DFT results

When Cr2GaN (P63/mmc) (j: 0.62, double counting: fixed, bands: r2scan, kelvin: 600) is calculated with r2SCAN+DMFT at 600 K with J = 0.62 eV and a fixed double counting, the magnetic ions' share of the states at the poorer edge of the gap by DMFT, taken as 0 if there is no gap or a wide band sets it is 0.00 %.
When SrHfZr2N4 (R3m) is calculated with HSE06, the calculated band gap is 0.00 eV.